Calculated properties

hexagonal Ti4SiC2S (P-6m2) by PBEsol+DMFT -> electronic heat capacity coefficient γ 7.832 mJ/(mol K²)
tetragonal TaTiSb (I4/mmm) by PBEsol+DMFT -> electronic heat capacity coefficient γ 5.001 mJ/(mol K²)
Hf2Nb4CN5 (P3m1) by PBEsol+DMFT -> electronic heat capacity coefficient γ 11.80 mJ/(mol K²)
orthorhombic NiFe2 (Immm), +1% biaxial strain in the (010) plane by PBEsol+DMFT -> electronic heat capacity coefficient γ 39.96 mJ/(mol K²)
monoclinic Co5V (C2/m) by PBEsol+DMFT -> electronic heat capacity coefficient γ 55.926 mJ/(mol K²)
hexagonal AlCrTiC (P-6m2), (11-20)-oriented surface, 4.4 Å film by PBEsol+DMFT -> electronic heat capacity coefficient γ 6.584 mJ/(mol K²)
orthorhombic NiCo2PtGe2 (Pmm2) by PBEsol+DMFT -> electronic heat capacity coefficient γ 27.336 mJ/(mol K²)
cubic SnV3N (Pm-3m) by PBEsol+DMFT -> electronic heat capacity coefficient γ 13.570 mJ/(mol K²)
cubic Fe (Fm-3m), at 7.5 GPa by PBEsol+DMFT -> electronic heat capacity coefficient γ 6.877 mJ/(mol K²) [experiment: Fe (α, Im-3m) at ambient pressure: Sommerfeld coefficient = 4.98 mJ/(mol K²) (low-temperature specific heat)]
orthorhombic Ni5Si (Pmmn), (001)-oriented surface, 9.8 Å film by PBEsol+DMFT -> electronic heat capacity coefficient γ 35.526 mJ/(mol K²)
CoPdZrSi2 (F222) by PBEsol+DMFT -> electronic heat capacity coefficient γ 10.325 mJ/(mol K²)
trigonal CuNi2Co2 (P-3m1) by PBEsol+DMFT -> electronic heat capacity coefficient γ 56.25 mJ/(mol K²)
SrNiGe3 (I4mm) by PBEsol+DMFT -> electronic heat capacity coefficient γ 4.130 mJ/(mol K²)
orthorhombic Au2Ru3Sc6 (Immm) by PBEsol+DMFT -> electronic heat capacity coefficient γ 13.32 mJ/(mol K²)
tetragonal Ga2Co2Sr (I4/mmm), (100)-oriented surface, 6.2 Å film by PBEsol+DMFT -> electronic heat capacity coefficient γ 48.965 mJ/(mol K²)
tetragonal VHf2Ge2 (P4/mbm) by PBEsol+DMFT -> electronic heat capacity coefficient γ 7.420 mJ/(mol K²)